DFT results

orthorhombic InSe (Pnnm)
functional: PET-OMAD-S (machine-learned potential)
conventional cell volume: 204.8 Å³
number of formula units Z: 4

Ti4Pd (I4/mmm)
functional: OFR2
unit cell volume (Z = 2): 162.2 Å³
volume per atom: 16.22 Å³

orthorhombic ordered In0.8Ga0.2N (Imm2)
functional: r2SCAN+SOC
cell volume V (20 atoms): 293.5 Å³
volume per atom: 14.67 Å³

rhombohedral MgLa4 (R-3m)
functional: r2SCAN
conventional cell volume (hexagonal axes, Z = 3): 526.4 Å³

hexagonal Al2InAgO4 (P-6m2)
functional: MACE-MPA-0 (machine-learned potential)
cell volume V: 96.11 Å³
number of atoms in the cell: 8
volume per atom: 12.01 Å³

monoclinic TaHf3S2TeSe5 (Pm)
functional: HSE06+D3(BJ)
conventional cell volume: 273.6 Å³
number of formula units Z: 1
volume per atom: 22.80 Å³

Hg2RhTaO6 (R32)
functional: r2SCAN
unit cell volume (hexagonal axes): 721.2 Å³
number of formula units Z: 6

orthorhombic InPd2Sr (Pmma)
functional: PET-MAD-S 1.6 (machine-learned potential)
unit-cell volume (8 atoms): 182.6 Å³

monoclinic TiO4Se (Pc)
functional: r2SCAN+rVV10
unit-cell volume (12 atoms): 154.7 Å³

monoclinic Pb3Ge8C (Pm)
functional: LDA
volume of the unit cell: 284.3 Å³
number of formula units Z: 1

hexagonal TiMoC2 (P-6m2)
functional: r2SCAN
unit cell volume: 47.56 Å³
number of formula units Z: 1

NaLiO (F-43m)
functional: PBE
unit cell volume (12 atoms): 142.3 Å³

hexagonal ZnSnSSe (P-6m2)
functional: rev-vdW-DF2
volume of the conventional unit cell: 231.9 Å³
number of formula units Z: 2
volume per atom: 28.99 Å³

fcc Au
functional: vdW-DF3-opt2
unit-cell volume (4 atoms): 69.92 Å³

RbKAgRhH6 (P3m1)
functional: rev-vdW-DF2
unit cell volume: 155.5 Å³
number of formula units Z: 1
volume per atom: 15.55 Å³

Zr4MoAl3 (I4/mmm)
functional: OFR2
cell volume (16 atoms): 300.7 Å³